First-principles data

GaNbS<sub>2</sub> [P-6m2] by DFT-r2SCAN → Ga-site V<sub>zz</sub> -1.85 ×10²¹ V/m², asymmetry parameter of the electric field gradient at Ga 0.00, absolute value of eQV_zz/h at the gallium nucleus 7.66 MHz, max. NQR freq. (Ga) 3.83 MHz, Nb-site V<sub>zz</sub> -4.64 ×10²¹ V/m², asymmetry parameter of the electric field gradient at Nb 0.00
CeLuCu2O2Te2 [P4mm] by DFT-r2SCAN → Lu-site V<sub>zz</sub> 26.2 ×10²¹ V/m², asymmetry parameter of the electric field gradient at Lu 0.00, absolute value of eQV_zz/h at the lutetium nucleus 2209 MHz, max. NQR freq. (Lu) 473 MHz, Cu-site V<sub>zz</sub> 0.74 ×10²¹ V/m², asymmetry parameter of the electric field gradient at Cu 0.59
CoN<sub>2</sub>Se<sub>2</sub> [C2/m] by r2SCAN+rVV10 → Co-site V<sub>zz</sub> -1.31 ×10²¹ V/m², asymmetry parameter of the electric field gradient at Co 0.01, absolute value of eQV_zz/h at the cobalt nucleus 13.3 MHz, max. NQR freq. (Co) 2.86 MHz, N-site V<sub>zz</sub> -11.5 ×10²¹ V/m², asymmetry parameter of the electric field gradient at N 0.01
Ti<sub>2</sub>AgAl [P4/mmm] by DFT-r2SCAN → Al-site V<sub>zz</sub> -2.33 ×10²¹ V/m², asymmetry parameter of the electric field gradient at Al 0.00, absolute value of eQV_zz/h at the aluminum nucleus 8.25 MHz, max. NQR freq. (Al) 2.47 MHz
Li3Al2 [R-3m] by DFT-r2SCAN → Al-site V<sub>zz</sub> 0.73 ×10²¹ V/m², asymmetry parameter of the electric field gradient at Al 0.00, absolute value of eQV_zz/h at the aluminum nucleus 2.60 MHz, max. NQR freq. (Al) 0.780 MHz
CaPb2UO6 [P21/c] by DFT-r2SCAN → U-site V<sub>zz</sub> -29.2 ×10²¹ V/m², asymmetry parameter of the electric field gradient at U 0.13
MgNiSn<sub>4</sub> [I4/mcm] by DFT-r2SCAN → Mg-site V<sub>zz</sub> -0.64 ×10²¹ V/m², asymmetry parameter of the electric field gradient at Mg 0.00, absolute value of eQV_zz/h at the magnesium nucleus 3.07 MHz, max. NQR freq. (Mg) 0.920 MHz, Ni-site V<sub>zz</sub> -2.41 ×10²¹ V/m², asymmetry parameter of the electric field gradient at Ni 0.00
LaYPd<sub>2</sub>Ga<sub>2</sub> [P-3m1] by DFT-r2SCAN → La-site V<sub>zz</sub> -5.10 ×10²¹ V/m², asymmetry parameter of the electric field gradient at La 0.00, absolute value of eQV_zz/h at the lanthanum nucleus 25.4 MHz, max. NQR freq. (La) 5.44 MHz, Y-site V<sub>zz</sub> 0.66 ×10²¹ V/m², asymmetry parameter of the electric field gradient at Y 0.00
AgBiGe2S6 [C2/c] by DFT-r2SCAN → Ge-site V<sub>zz</sub> -3.04 ×10²¹ V/m², asymmetry parameter of the electric field gradient at Ge 0.54, absolute value of eQV_zz/h at the germanium nucleus 14.4 MHz, max. NQR freq. (Ge) 2.35 MHz
Ba<sub>3</sub>CaBi<sub>2</sub>O<sub>9</sub> [Immm] by DFT-r2SCAN → Ca-site V<sub>zz</sub> 0.71 ×10²¹ V/m², asymmetry parameter of the electric field gradient at Ca 0.70, absolute value of eQV_zz/h at the calcium nucleus 0.701 MHz, max. NQR freq. (Ca) 0.142 MHz
Mg<sub>3</sub>Ir<sub>3</sub>CuGa<sub>2</sub> [P-62m] by DFT-r2SCAN → Mg-site V<sub>zz</sub> 0.37 ×10²¹ V/m², asymmetry parameter of the electric field gradient at Mg 0.84, absolute value of eQV_zz/h at the magnesium nucleus 1.76 MHz, max. NQR freq. (Mg) 0.477 MHz, Cu-site V<sub>zz</sub> 6.55 ×10²¹ V/m², asymmetry parameter of the electric field gradient at Cu 0.00
AcRe<sub>2</sub>O<sub>8</sub>Br [C2/m] by DFT-r2SCAN → Br-site V<sub>zz</sub> 11.7 ×10²¹ V/m², asymmetry parameter of the electric field gradient at Br 0.13, absolute value of eQV_zz/h at the bromine nucleus 87.0 MHz, max. NQR freq. (Br) 43.6 MHz
CuAlGeS4 [I-4] by DFT-r2SCAN → Cu-site V<sub>zz</sub> 0.86 ×10²¹ V/m², asymmetry parameter of the electric field gradient at Cu 0.00, absolute value of eQV_zz/h at the copper nucleus 4.55 MHz, max. NQR freq. (Cu) 2.28 MHz, Al-site V<sub>zz</sub> 0.085 ×10²¹ V/m², asymmetry parameter of the electric field gradient at Al 0.00
Mg<sub>2</sub>TaPt<sub>3</sub>Sb<sub>3</sub> [Cc] by DFT-r2SCAN → Ta-site V<sub>zz</sub> -1.70 ×10²¹ V/m², asymmetry parameter of the electric field gradient at Ta 0.76, absolute value of eQV_zz/h at the tantalum nucleus 130 MHz, max. NQR freq. (Ta) 26.2 MHz
K2PdBr4 [P4/mmm] by r2SCAN+rVV10 → K-site V<sub>zz</sub> 0.33 ×10²¹ V/m², asymmetry parameter of the electric field gradient at K 0.68, absolute value of eQV_zz/h at the potassium nucleus 0.483 MHz, max. NQR freq. (K) 0.259 MHz, Br-site V<sub>zz</sub> 36.3 ×10²¹ V/m², asymmetry parameter of the electric field gradient at Br 0.10
C22H40N2O4 [P-1] by r2SCAN+rVV10 → N-site V<sub>zz</sub> -9.15 ×10²¹ V/m², asymmetry parameter of the electric field gradient at N 0.46, absolute value of eQV_zz/h at the nitrogen nucleus 4.52 MHz, max. NQR freq. (N) 3.91 MHz